* CaCoRhGe2 (I-4m2): r2SCAN D(EF) 0.31 per eV per atom
* AgAu5Bi (P4/mmm): r2SCAN D(EF) 0.39 per eV per atom
* Cs3RbPu2Br9 (C2/m): r2SCAN+U D(EF) 0.43 per eV per atom
* CaAg2Al2 (P4/nmm): r2SCAN D(EF) 0.44 per eV per atom
* La6N2Se3S (C2/m): r2SCAN D(EF) 0.41 per eV per atom
* MgZnGa3 (P2_1/m): r2SCAN D(EF) 0.35 per eV per atom
* Rh3PtGe2 (Pmc2_1): r2SCAN D(EF) 0.68 per eV per atom
* YAgZnGa2 (I-4m2): r2SCAN D(EF) 0.33 per eV per atom